Calculated properties

Crystal; Space group; System; Method; Remark; Result
Ta2VSi2C5; P3m1; -; OFR2; -; density of states within about 0.2 eV of the Fermi level 0.406 states/eV per atom
B4P3Bi; Amm2; -; DFT-PBEsol; -; "density of states within about 0.2 eV of the Fermi level 0.030 states/eV per atom; shear modulus (Hill average) 113.5 GPa; Young's modulus (Hill average) 267.5 GPa; Poisson's ratio (Hill average) 0.179; longitudinal speed of sound in a polycrystal 7.386 km/s; transverse speed of sound in a polycrystal 4.620 km/s"
BaAg2VS4; I222; -; LDA+SOC; -; "density of states within about 0.2 eV of the Fermi level 0.464 states/eV per atom; largest spin moment on one atom 0.917 μB; largest orbital moment on one atom, in size 0.020 μB"
Al2AsInN2; No. 156; -; DFT (r2SCAN); -; density of states within about 0.2 eV of the Fermi level 0.095 states/eV per atom
NV3; No. 182; -; rMS-RPBEl; -; density of states within about 0.2 eV of the Fermi level 1.130 states/eV per atom
LaY2Co2B2O3; I4/mmm; +1% biaxial strain in the (001) plane, other dimensions held; DFT-PBEsol; -; "density of states within about 0.2 eV of the Fermi level 0.354 states/eV per atom; energy relative to the unstrained cell 2.935 meV/atom; mean in-plane stress, positive in tension 3.978 GPa"
AlCLu; No. 63; on the lattice of YAlC; rMS-RPBEl; -; density of states within about 0.2 eV of the Fermi level 0.119 states/eV per atom
AlC2RuZr4; No. 187; at 4 GPa; DFT (r2SCAN); -; density of states within about 0.2 eV of the Fermi level 0.594 states/eV per atom
Ru2TaZr; No. 123; +2.4% uniaxial strain along [100]; hybrid DFT (HSE06); -; "density of states within about 0.2 eV of the Fermi level 0.627 states/eV per atom; mean Fermi velocity 3.928 10⁵ m/s; uniaxial stress, positive in tension 1.854 GPa"
TbYIn2Al4; P4/mmm; -; r2SCAN+SOC; -; "density of states within about 0.2 eV of the Fermi level 0.424 states/eV per atom; largest spin moment on one atom 5.865 μB; largest orbital moment on one atom, in size 0.420 μB"
GaMgSc; No. 194; -; DFT (r2SCAN); -; density of states within about 0.2 eV of the Fermi level 0.205 states/eV per atom
V2MoSe6; C2/m; -; r2SCAN+D3(BJ); doubtful; density of states within about 0.2 eV of the Fermi level 0.314 states/eV per atom
SnZn3; No. 221; -; WC; -; density of states within about 0.2 eV of the Fermi level 0.377 states/eV per atom
GeLaPRu2; No. 107; on the lattice of SrRu2GeP; MS-PBEl; -; density of states within about 0.2 eV of the Fermi level 0.456 states/eV per atom
TaVW4Mo2; P-4m2; -; r2SCAN+D3(BJ); -; density of states within about 0.2 eV of the Fermi level 0.393 states/eV per atom
CGe4Si; No. 156; at 6 GPa; DFT (r2SCAN); -; density of states within about 0.2 eV of the Fermi level 0.071 states/eV per atom
Li2MgSnTe4; No. 10; -; r2SCAN+SOC; -; density of states within about 0.2 eV of the Fermi level 0.373 states/eV per atom
CuIr; No. 221; -; DFT-PBEsol; -; "density of states within about 0.2 eV of the Fermi level 1.547 states/eV per atom; mean Fermi velocity 3.299 10⁵ m/s; spin polarisation near the Fermi level -2.01 %; largest spin moment on one atom 0.388 μB"
HfS2Se2Ta; No. 12; -; rev-vdW-DF2; -; density of states within about 0.2 eV of the Fermi level 0.360 states/eV per atom
TiHfW2N4; Pmm2; -; DFT-PBEsol; -; "density of states within about 0.2 eV of the Fermi level 0.310 states/eV per atom; spin polarisation near the Fermi level -10.91 %; shear modulus (Hill average) 220.3 GPa; Young's modulus (Hill average) 541.2 GPa; largest spin moment on one atom 0.127 μB; Poisson's ratio (Hill average) 0.228"
CoIr2Ru; -; film, in (100) orientation,, about 8 Å thick ({110} on the underlying tetragonal axes), with Pt for the outermost Ru; DFT-PBEsol; doubtful; "density of states within about 0.2 eV of the Fermi level 1.376 states/eV per atom; spin polarisation near the Fermi level -7.61 %; largest spin moment on one atom 1.496 μB"
AlAsGa2N2; No. 44; -; AM05; -; density of states within about 0.2 eV of the Fermi level 0.066 states/eV per atom
YCrPd6; P4/mmm; -; DFT (r2SCAN); not the ground state; "density of states within about 0.2 eV of the Fermi level 0.975 states/eV per atom; spin polarisation near the Fermi level 43.67 %; largest spin moment on one atom 3.534 μB; orbital moment of the most magnetic element 0.003 μB"
Cu2HgPbS4; I-42m; -; GAM; -; density of states within about 0.2 eV of the Fermi level 0.235 states/eV per atom
As3SSc4; No. 65; +1% biaxial strain in the (001) plane; DFT (LDA); -; "density of states within about 0.2 eV of the Fermi level 0.238 states/eV per atom; energy relative to the unstrained cell 2.371 meV/atom; mean in-plane stress, positive in tension 2.046 GPa"
La4Y4Sc; I4/mmm; (001) surface, 7.6 Å film; r2SCAN+SOC; -; density of states within about 0.2 eV of the Fermi level 1.922 states/eV per atom
Ni3Pt4W2; No. 12; -; rMS-RPBEl; -; density of states within about 0.2 eV of the Fermi level 0.463 states/eV per atom
AgAl4Ni3(110); No. 123; 10.2 Å film; DFT-PBEsol; -; density of states within about 0.2 eV of the Fermi level 0.394 states/eV per atom
CGa3; No. 166; -; DFT (r2SCAN); -; "density of states within about 0.2 eV of the Fermi level 0.302 states/eV per atom; mean Fermi velocity 8.823 10⁵ m/s; Drude plasma energy (mean over directions) 7.113 eV; Drude plasma energy (in the basal plane) 7.054 eV; Drude plasma energy (along c) 7.231 eV; resistivity times mean free path, ρλ (mean over directions) 10.18 10⁻¹⁶ Ω m²"
Co3Mn4Ni; No. 139; -; hybrid DFT (HSE06); -; "density of states within about 0.2 eV of the Fermi level 0.589 states/eV per atom; spin polarisation near the Fermi level -62.67 %; largest spin moment on one atom 3.580 μB"
Ag4CaP2; No. 65; -; vdW-DF-C09; -; density of states within about 0.2 eV of the Fermi level 0.252 states/eV per atom
IrPd3; No. 221; -; DFT (r2SCAN); -; density of states within about 0.2 eV of the Fermi level 1.277 states/eV per atom